DFT results

Q: What does DFT-PBEsol give for Cs2K2Ta3BiO12 [No. 69]?
A: The unit cell volume (80 atoms) is 1092 Å³.

Q: What does DFT-PBE give for Zn3Si2GeN6 [No. 157]?
A: The unit cell volume (Z = 1) is 133.9 Å³ and the volume per atom is 11.16 Å³.

Q: What does vdW-DF2 give for In3SbTe2 [No. 71]?
A: The cell volume V (Z = 2) is 415.2 Å³ and the volume per atom is 34.60 Å³.

Q: What does DFT (r2SCAN) give for Y2C [No. 227]?
A: The volume of the unit cell (Z = 16) is 1107 Å³.

Q: What does rVV10 give for HfIr2Zn [No. 225]?
A: The cell volume V is 258.8 Å³ and the number of atoms in the cell is 16.

Task: estimate the PET-OMat-S (machine-learned potential) result for InB2P2As [P3m1].
Answer: volume of the unit cell 98.95 Å³, number of atoms in the cell 6 and volume per atom 16.49 Å³

Task: estimate the DFT (r2SCAN) result for Ba3SbO6 [P21/c].
Answer: unit-cell volume (20 atoms) 350.2 Å³ and volume per atom 17.51 Å³

Q: What does DFT-PBEsol give for SrScSb [No. 129]?
A: The unit cell volume (Z = 2) is 174.6 Å³ and the volume per atom is 29.11 Å³.